HSE06 predicts that Ca3BN3 (P4/mmm) has a cell volume of 102.6 Å³ and a number of atoms in the cell of 7.

r2SCAN gives CuNaO₂ (#12) a unit cell volume (8 atoms) of 91.04 Å³.

r2SCAN gives MgCuF₅ (#15) a conventional cell volume (Z = 4) of 324.2 Å³.

r2SCAN gives FeY₃Si₃ (#12) a volume of the conventional unit cell (Z = 4) of 563.4 Å³.

PET-OMat-S (machine-learned potential) gives Mg₂Pb₃S₃Se₂ (#160) a cell volume (hexagonal axes, Z = 3) of 730.1 Å³.

r2SCAN gives Co₃ScB₂ (#191) a cell volume V (6 atoms) of 60.26 Å³.

MS-PBEl gives SnZnAgNaS₄ (#82) a cell volume V (Z = 2) of 389.7 Å³.

PET-OMAD-S (machine-learned potential) gives La₂SbAs (#123) a volume of the conventional unit cell of 126.2 Å³, a number of formula units Z of 1 and a volume per atom of 31.55 Å³.

r2SCAN gives TlSn2TeSe2 (Imm2) a volume of the conventional unit cell (12 atoms) of 360.0 Å³.

r2SCAN+U+rVV10 gives double perovskite CrMn₂SbO₆ a unit cell volume (Z = 2) of 211.2 Å³.

PET-MAD-S 1.6 (machine-learned potential) gives HgCd₇Te₈ (#156) a unit-cell volume of 564.5 Å³ and a number of formula units Z of 1.

PBEsol predicts that LaPtAuAl2 (P4/nmm) has a volume of the unit cell of 197.5 Å³ and a number of atoms in the cell of 10.

Stillinger-Weber (force field) gives Zn₄SeTe₂S (#1) a unit cell volume of 199.4 Å³, a number of formula units Z of 1 and a volume per atom of 24.92 Å³.

PBEsol predicts that W₅Nb₂ (#12) has a unit cell volume of 225.7 Å³ and a number of atoms in the cell of 14.

rVV10 predicts that LuScTe2BrCl (Pmm2) has a unit cell volume of 189.2 Å³ and a number of atoms in the cell of 6.

PBEsol gives WIrCoNi (Pmmm) a unit cell volume (4 atoms) of 49.87 Å³ and a volume per atom of 12.47 Å³.